DFT results

| Formula | Symmetry | Method | Result |
|---|---|---|---|
| Ga4Al3As7 | Cm, #8 | MACE-MPA-0 (machine-learned potential) | unit cell volume 658.9 Å³; number of formula units Z 2 |
| ScIrSn | F-43m, #216 | DFT (r2SCAN) | unit cell volume 254.6 Å³; number of atoms in the cell 12; volume per atom 21.22 Å³ |